{"compound": "NaLiNb2Se4", "space_group": "P-3m1", "system": "at 600 K", "method": "r2SCAN", "cubic anharmonic force as a percentage of the harmonic force at classical thermal displacements": 22, "four-phonon percentage of the total scattering rate of heat-carrying phonons": 13, "off-diagonal contribution to lattice thermal conductivity in percent": 5}
{"compound": "LaTeF", "space_group": "No. 194", "system": "temp. 300 K", "method": "r2SCAN", "cubic anharmonic force as a percentage of the harmonic force at classical thermal displacements": 16, "four-phonon percentage of the total scattering rate of heat-carrying phonons": 14, "off-diagonal contribution to lattice thermal conductivity in percent": 2}
{"compound": "C49 zirconium disilicide", "system": "temp. 600 K", "method": "r2SCAN", "cubic anharmonic force as a percentage of the harmonic force at classical thermal displacements": 20, "four-phonon percentage of the total scattering rate of heat-carrying phonons": 11, "off-diagonal contribution to lattice thermal conductivity in percent": 2}
{"compound": "Mg2ZnTeO6", "space_group": "No. 146", "system": "temp. 600 K", "method": "r2SCAN", "cubic anharmonic force as a percentage of the harmonic force at classical thermal displacements": 19, "four-phonon percentage of the total scattering rate of heat-carrying phonons": 17, "off-diagonal contribution to lattice thermal conductivity in percent": 14}
{"compound": "CaCr2O4", "space_group": "Pnma", "system": "at 300 K", "method": "r2SCAN+U", "cubic anharmonic force as a percentage of the harmonic force at classical thermal displacements": 13, "four-phonon percentage of the total scattering rate of heat-carrying phonons": 3, "off-diagonal contribution to lattice thermal conductivity in percent": 3}
{"compound": "Cs2Rb2ZnAs2", "space_group": "No. 166", "system": "temp. 300 K", "method": "r2SCAN+rVV10", "cubic anharmonic force as a percentage of the harmonic force at classical thermal displacements": 28, "four-phonon percentage of the total scattering rate of heat-carrying phonons": 14, "off-diagonal contribution to lattice thermal conductivity in percent": 11}
{"compound": "MnP2O7", "space_group": "P21", "system": "at 300 K", "method": "r2SCAN+U", "cubic anharmonic force as a percentage of the harmonic force at classical thermal displacements": 13, "four-phonon percentage of the total scattering rate of heat-carrying phonons": 19, "off-diagonal contribution to lattice thermal conductivity in percent": 6}
{"compound": "BaCaMgAsP", "space_group": "No. 36", "system": "temp. 300 K", "method": "r2SCAN+rVV10", "cubic anharmonic force as a percentage of the harmonic force at classical thermal displacements": 18, "four-phonon percentage of the total scattering rate of heat-carrying phonons": 6, "off-diagonal contribution to lattice thermal conductivity in percent": 4}
{"compound": "AgNi2VS4", "space_group": "No. 111", "system": "temp. 300 K", "method": "r2SCAN", "cubic anharmonic force as a percentage of the harmonic force at classical thermal displacements": 21, "four-phonon percentage of the total scattering rate of heat-carrying phonons": 24, "off-diagonal contribution to lattice thermal conductivity in percent": 5}
{"compound": "Ba2ZnSe2F2", "space_group": "No. 115", "system": "temp. 300 K", "method": "r2SCAN", "cubic anharmonic force as a percentage of the harmonic force at classical thermal displacements": 22, "four-phonon percentage of the total scattering rate of heat-carrying phonons": 7, "off-diagonal contribution to lattice thermal conductivity in percent": 3}
{"compound": "MnSc2ZrS6", "space_group": "R3", "system": "at 300 K", "method": "r2SCAN", "cubic anharmonic force as a percentage of the harmonic force at classical thermal displacements": 19, "four-phonon percentage of the total scattering rate of heat-carrying phonons": 6, "off-diagonal contribution to lattice thermal conductivity in percent": 11}
{"compound": "YAlSe3", "space_group": "No. 6", "system": "temp. 600 K", "method": "r2SCAN+rVV10", "cubic anharmonic force as a percentage of the harmonic force at classical thermal displacements": 25, "four-phonon percentage of the total scattering rate of heat-carrying phonons": 29, "off-diagonal contribution to lattice thermal conductivity in percent": 20}
{"compound": "zincblende beryllium oxide", "system": "temp. 300 K", "method": "r2SCAN", "cubic anharmonic force as a percentage of the harmonic force at classical thermal displacements": 12, "four-phonon percentage of the total scattering rate of heat-carrying phonons": 5, "off-diagonal contribution to lattice thermal conductivity in percent": 0.00}
{"compound": "PtSnS", "space_group": "No. 29", "system": "temp. 300 K", "method": "r2SCAN", "cubic anharmonic force as a percentage of the harmonic force at classical thermal displacements": 14, "four-phonon percentage of the total scattering rate of heat-carrying phonons": 5, "off-diagonal contribution to lattice thermal conductivity in percent": 0.00}
{"compound": "LaMnO4", "space_group": "No. 14", "system": "temp. 300 K", "method": "r2SCAN+U", "cubic anharmonic force as a percentage of the harmonic force at classical thermal displacements": 17, "four-phonon percentage of the total scattering rate of heat-carrying phonons": 11, "off-diagonal contribution to lattice thermal conductivity in percent": 18}
{"compound": "AgZn2AlS4", "space_group": "No. 121", "system": "temp. 600 K", "method": "r2SCAN", "cubic anharmonic force as a percentage of the harmonic force at classical thermal displacements": 29, "four-phonon percentage of the total scattering rate of heat-carrying phonons": 35, "off-diagonal contribution to lattice thermal conductivity in percent": 9}
{"compound": "holmium stannate pyrochlore", "system": "temp. 300 K", "method": "r2SCAN", "cubic anharmonic force as a percentage of the harmonic force at classical thermal displacements": 13, "four-phonon percentage of the total scattering rate of heat-carrying phonons": 16, "off-diagonal contribution to lattice thermal conductivity in percent": 16}
{"compound": "TiW3", "space_group": "Fm-3m", "system": "at 300 K", "method": "r2SCAN", "cubic anharmonic force as a percentage of the harmonic force at classical thermal displacements": 8, "four-phonon percentage of the total scattering rate of heat-carrying phonons": 4, "off-diagonal contribution to lattice thermal conductivity in percent": 0.00}
{"compound": "Au2TeS", "space_group": "Cm", "system": "at 300 K", "method": "r2SCAN+rVV10", "cubic anharmonic force as a percentage of the harmonic force at classical thermal displacements": 20, "four-phonon percentage of the total scattering rate of heat-carrying phonons": 18, "off-diagonal contribution to lattice thermal conductivity in percent": 0.00}
{"compound": "Sr5CaSe6", "space_group": "No. 12", "system": "temp. 600 K", "method": "r2SCAN+rVV10", "cubic anharmonic force as a percentage of the harmonic force at classical thermal displacements": 26, "four-phonon percentage of the total scattering rate of heat-carrying phonons": 19}
{"compound": "AgCrSnS4", "space_group": "Imma", "system": "at 600 K", "method": "r2SCAN", "cubic anharmonic force as a percentage of the harmonic force at classical thermal displacements": 25, "four-phonon percentage of the total scattering rate of heat-carrying phonons": 18, "off-diagonal contribution to lattice thermal conductivity in percent": 12}
{"compound": "MgCdO2", "space_group": "No. 166", "system": "temp. 300 K", "method": "r2SCAN", "cubic anharmonic force as a percentage of the harmonic force at classical thermal displacements": 17, "four-phonon percentage of the total scattering rate of heat-carrying phonons": 8, "off-diagonal contribution to lattice thermal conductivity in percent": 4}
{"compound": "SrZnPdF6", "space_group": "P312", "system": "at 300 K", "method": "r2SCAN", "cubic anharmonic force as a percentage of the harmonic force at classical thermal displacements": 26, "four-phonon percentage of the total scattering rate of heat-carrying phonons": 12, "off-diagonal contribution to lattice thermal conductivity in percent": 11}
{"compound": "NaNd2OsO6", "space_group": "No. 14", "system": "temp. 300 K", "method": "r2SCAN", "cubic anharmonic force as a percentage of the harmonic force at classical thermal displacements": 16, "four-phonon percentage of the total scattering rate of heat-carrying phonons": 9, "off-diagonal contribution to lattice thermal conductivity in percent": 10}